Task: estimate the GGA-PBE result for VPt2Si2Ge in Fmmm.
Answer: volume of the unit cell 827.5 Å³, number of formula units Z 8 and volume per atom 17.24 Å³

Q: What does PBE0+SOC give for Fr6H2BrCl3 in Cm?
A: The volume of the unit cell is 1046 Å³ and the number of formula units Z is 2.

Q: What does HSE give for MgPd5 in Cmmm?
A: The volume of the unit cell is 181.3 Å³, the number of atoms in the cell is 12 and the volume per atom is 15.11 Å³.

Task: estimate the GGA-PBEsol result for ilmenite-type MgSnO3.
Answer: volume of the unit cell (hexagonal axes) 340.4 Å³ and number of atoms in the cell 30